Calculated properties

- Sc3Co2Zn9 (space group Immm): r2SCAN EFG Vzz (Co) -1.89 ×10²¹ V/m², ηQ(Co) 0.73, Co quadrupolar coupling magnitude 19.2 MHz, highest NQR transition frequency for Co 3.88 MHz
- triclinic AgNiSO₄F (space group P1̄), neutral Ni vacancy (V_Ni) (site 1 of 2), 32-atom host supercell: PBEsol (remark: doubtful: the moment doesn't fit the electron count, so bands are partly filled on this k-mesh) calculated widest DOS gap near the Fermi level EF 1.192 eV, calculated energy separation between the highest filled and lowest empty states 0.000 eV